DFT results

HSE06 + SOC gives AlAs0.6875P0.3125/GaAs on GaAs(001) an electron barrier from the first layer into the second of 0.062 eV, a hole barrier from the first layer into the second of -0.688 eV, a computed first layer's gap of 1.930 eV and a computed second layer's gap of 1.304 eV.
HSE06 + SOC gives the junction between In0.0625Al0.125Ga0.8125As0.3125Sb0.6875 and InAs on InAs(001) an electron barrier from the first layer into the second of -0.690 eV, a hole barrier from the first layer into the second of 0.442 eV, a computed first layer's gap of 0.547 eV and a computed second layer's gap of 0.300 eV.
HSE06 + SOC gives the junction between In0.8125Al0.1875As0.4375Sb0.5625 and In0.4375Al0.375Ga0.1875Sb on In0.625Al0.375Sb(001) an electron barrier from the first layer into the second of 0.547 eV, a hole barrier from the first layer into the second of -0.088 eV, a computed first layer's gap of 0.188 eV and a computed second layer's gap of 0.648 eV.
a dielectric-dependent hybrid + SOC gives the junction between YScO3 and LaAlxSc1−xO3 (x = 0.75) on YScO3(001) (remark: this method failed a lab check: barrier for electrons) an electron barrier from the first layer into the second of -0.654 eV.
HSE06 + SOC predicts that the junction between InxGa1−xAs (x = 0.6875) and InxAl1−xAs (x = 0.375) on In0.5Al0.5As(001) has an electron barrier from the first layer into the second of 0.803 eV, a hole barrier from the first layer into the second of 0.347 eV, a computed first layer's gap of 0.479 eV and a computed second layer's gap of 1.63 eV.
a dielectric-dependent hybrid + SOC predicts that the junction between BaxCa1−xSnO3 (x = 0.5) and SrxPb1−xHfO3 (x = 0.5) on Ba0.5Ca0.5SnO3(001) (remark: this method failed a lab check: barrier for electrons) has an electron barrier from the first layer into the second of 1.731 eV.
HSE06 + SOC gives the junction between MgSe and ZnxCd1−xSe (x = 0.0625) on GaSb(001) an electron barrier from the first layer into the second of -1.24 eV, a hole barrier from the first layer into the second of -0.723 eV, a computed first layer's gap of 3.36 eV and a computed second layer's gap of 1.40 eV.
HSE06 + SOC gives the junction between InxGa1−xAs (x = 0.5625) and In0.625Al0.375As0.5625P0.4375 on InP(001) an electron barrier from the first layer into the second of 0.557 eV, a hole barrier from the first layer into the second of 0.353 eV, a computed first layer's gap of 0.601 eV and a computed second layer's gap of 1.510 eV.
a dielectric-dependent hybrid + SOC gives the junction between KNbO3 and LaGaO3 on LaGaO3(001) (remark: this method failed a lab check: barrier for electrons) an electron barrier from the first layer into the second of 2.777 eV.
HSE06 + SOC gives the junction between AlxGa1−xN (x = 0.75) and AlxGa1−xN (x = 0.0625) on AlN(0001) an electron barrier from the first layer into the second of -0.887 eV, a computed first layer's gap of 5.042 eV and a computed second layer's gap of 3.453 eV.
HSE06 + SOC predicts that the junction between MgS0.4375Se0.375Te0.1875 and Hg0.3125Zn0.6875S0.5Se0.125Te0.375 on InP(001) has an electron barrier from the first layer into the second of -1.066 eV, a hole barrier from the first layer into the second of -0.862 eV, a computed first layer's gap of 3.122 eV and a computed second layer's gap of 1.194 eV.
HSE06 + SOC predicts that the junction between GaAs1−xSbx (x = 0.5625) and Al0.125Ga0.875As0.1875Sb0.8125 on InP(001) has an electron barrier from the first layer into the second of 0.289 eV, a hole barrier from the first layer into the second of -0.178 eV, a computed first layer's gap of 0.693 eV and a computed second layer's gap of 0.803 eV.
HSE06 + SOC predicts that the junction between InxAl1−xP (x = 0.8125) and InxGa1−xP (x = 0.6875) on InP(001) has an electron barrier from the first layer into the second of -0.171 eV, a hole barrier from the first layer into the second of -0.175 eV, a computed first layer's gap of 1.676 eV and a computed second layer's gap of 1.329 eV.
a dielectric-dependent hybrid + SOC gives the junction between β-Al1.5In0.25Ga0.25O3 and β-(AlxGa1−x)2O3 (x = 0.625) on β-Al1.5In0.25Ga0.25O3(001) an electron barrier from the first layer into the second of 0.278 eV, a computed first layer's gap of 6.341 eV and a computed second layer's gap of 6.568 eV.